CuHg2AlTe4 in Pmn21 by r2SCAN+rVV10 => isochoric heat capacity C_V at T = 50 K 99.2 J/(mol K), isochoric heat capacity C_V at T = 100 K 152.0 J/(mol K), isochoric heat capacity C_V at T = 200 K 183.2 J/(mol K), isochoric heat capacity C_V at T = 298 K 192.0 J/(mol K), isochoric heat capacity C_V at T = 600 K 197.6 J/(mol K), isochoric heat capacity C_V at T = 1000 K 199.2 J/(mol K)
MnFeZnN in R3m by r²SCAN => formation energy relative to the convex hull 144 meV/atom, atomization energy per atom 3.70 eV/atom, electronic DOS g(E_F) 0.50 per eV per atom, band-structure Sommerfeld coefficient γ_band 4.68 mJ/(mol K²), crystal density 6.87 g cm⁻³
CaY3Cu4 in R-3m by r²SCAN => formation energy relative to the convex hull 51 meV/atom, atomization energy per atom 3.92 eV/atom, electronic DOS g(E_F) 0.58 per eV per atom, band-structure Sommerfeld coefficient γ_band 10.96 mJ/(mol K²), crystal density 5.56 g cm⁻³
HfZrPd in P4/nmm by r²SCAN => formation energy relative to the convex hull 1 meV/atom, atomization energy per atom 5.89 eV/atom, electronic DOS g(E_F) 0.60 per eV per atom, band-structure Sommerfeld coefficient γ_band 4.26 mJ/(mol K²), crystal density 10.61 g cm⁻³, ΔH_f (incl. SOC) -0.502 eV/atom
Sc2ZrCoCu2Al3 in Amm2 by PBEsol+DMFT => Sommerfeld coefficient γ 25.632 mJ/(mol K²)
MnAuAl2 in P4/mmm by r²SCAN => formation energy relative to the convex hull 68 meV/atom, atomization energy per atom 3.81 eV/atom, electronic DOS g(E_F) 0.34 per eV per atom, band-structure Sommerfeld coefficient γ_band 3.24 mJ/(mol K²), crystal density 8.50 g cm⁻³, ΔH_f (incl. SOC) -0.371 eV/atom
PtSn2V2S10 in P-3m1 by PBEsol+DMFT => Sommerfeld coefficient γ 71.85 mJ/(mol K²)
ScGa3S6 in P-31c by r2SCAN, quasi-harmonic to first order, at constant pressure, with the electrons' part, if any => r2SCAN isobaric heat capacity at 300 K 224 J/(mol K)
MgPt2Zn in P4/mmm by r²SCAN => formation energy relative to the convex hull 0.0 meV/atom, atomization energy per atom 4.43 eV/atom, electronic DOS g(E_F) 0.22 per eV per atom, band-structure Sommerfeld coefficient γ_band 2.04 mJ/(mol K²), crystal density 13.56 g cm⁻³, ΔH_f (incl. SOC) -0.757 eV/atom
Ru2IrCo3Ni2 in Pmmm by PBEsol+DMFT => Sommerfeld coefficient γ 83.68 mJ/(mol K²)
LaPd4Sb in Cmmm by r²SCAN => formation energy relative to the convex hull 0.0 meV/atom, atomization energy per atom 4.60 eV/atom, electronic DOS g(E_F) 0.45 per eV per atom, band-structure Sommerfeld coefficient γ_band 6.30 mJ/(mol K²), crystal density 9.75 g cm⁻³, ΔH_f (incl. SOC) -0.783 eV/atom
CaCuGaGe2 in I-4m2 by r²SCAN => formation energy relative to the convex hull 86 meV/atom, atomization energy per atom 3.64 eV/atom, electronic DOS g(E_F) 0.21 per eV per atom, band-structure Sommerfeld coefficient γ_band 2.50 mJ/(mol K²), crystal density 5.65 g cm⁻³